RuNbGe in P-6m2, no. 187; SG4; unit cell volume 45.23 Å³; number of atoms in the cell 3
molybdenum sulfide selenide in Pnnm, no. 58; DFT (r2SCAN); unit cell volume 244.8 Å³; number of formula units Z 4
MgPbCs<sub>2</sub>Te<sub>4</sub> in Fddd, no. 70; r2SCAN+rVV10; unit cell volume (64 atoms) 2824 Å³
AlCdSbTe in R3m, no. 160; DFT (r2SCAN); unit cell volume (hexagonal axes) 384.5 Å³; number of atoms in the cell 12; volume per atom 32.04 Å³
InLaSe<sub>2</sub> in Amm2, no. 38; DFT-PBEsol; unit cell volume (Z = 2) 203.8 Å³; volume per atom 25.47 Å³
monoclinic AgSiF5 in C2/c; DFT (r2SCAN); unit cell volume (Z = 4) 388.4 Å³; volume per atom 13.87 Å³
HfMgLu<sub>2</sub>As<sub>4</sub> in I4/mmm, no. 139; DFT (r2SCAN); unit cell volume 348.3 Å³; number of formula units Z 2; volume per atom 21.77 Å³
LiN3 in C2/m; DFT-PBEsol; unit cell volume (Z = 2) 85.04 Å³; volume per atom 10.63 Å³
Al<sub>4</sub>GeAs<sub>4</sub>O<sub>18</sub> in Cmm2, no. 35; DFT (r2SCAN); unit cell volume (Z = 4) 970.9 Å³
Al<sub>2</sub>SiGeP<sub>2</sub> in Cm, no. 8; hybrid DFT (HSE06); unit cell volume 251.9 Å³; number of atoms in the cell 12; volume per atom 20.99 Å³
BeRb<sub>2</sub>GeCl<sub>6</sub> in R3m, no. 160; r2SCAN+rVV10; unit cell volume (hexagonal axes, Z = 3) 854.7 Å³
Ru<sub>5</sub>NbSi<sub>4</sub> in P4/mmm, no. 123; DFT (r2SCAN); unit cell volume (Z = 1) 130.0 Å³; volume per atom 13.00 Å³
InGeAlTe3 in P3m1; vdW-DF3-opt1; unit cell volume (6 atoms) 164.2 Å³
Ta<sub>4</sub>Ti<sub>3</sub>Ra<sub>2</sub>O<sub>18</sub> in P2<sub>1</sub>/c, no. 14; DFT (r2SCAN); unit cell volume (54 atoms) 700.4 Å³; volume per atom 12.97 Å³
Na2Y2B2TeO10 in P21/c; DFT (r2SCAN); unit cell volume (Z = 2) 410.0 Å³; volume per atom 12.06 Å³
BaB<sub>2</sub>GeO<sub>6</sub> in R-3, no. 148; SCAN+rVV10; unit cell volume (hexagonal axes, 30 atoms) 348.2 Å³
elpasolite Cs2NaLuBr6 in Fm-3m; DFT (r2SCAN); unit cell volume (Z = 4) 1424 Å³; volume per atom 35.60 Å³
barium indate in I4/mmm, no. 139; MACE-MPA-0 (machine-learned potential); unit cell volume (Z = 2) 323.0 Å³
Al2BP3 in Imm2; DFT-PBEsol; unit cell volume (Z = 2) 205.7 Å³; volume per atom 17.14 Å³
L12 Co<sub>3</sub>Ta; rev-vdW-DF2; unit cell volume (Z = 1) 47.06 Å³; volume per atom 11.77 Å³
ThP<sub>2</sub> in Pnma, no. 62; DFT-PBEsol; unit cell volume 252.7 Å³; number of atoms in the cell 12
Ir<sub>4</sub>Ca<sub>4</sub>Si<sub>3</sub>Ge in R3, no. 146; DFT-PBEsol; unit cell volume (hexagonal axes, 36 atoms) 759.2 Å³
Pt6In in R-3; hybrid DFT (HSE06); unit cell volume (hexagonal axes, 21 atoms) 333.8 Å³; volume per atom 15.89 Å³
MoWN<sub>2</sub> in Pmm2, no. 25; DFT (r2SCAN); unit cell volume (4 atoms) 40.58 Å³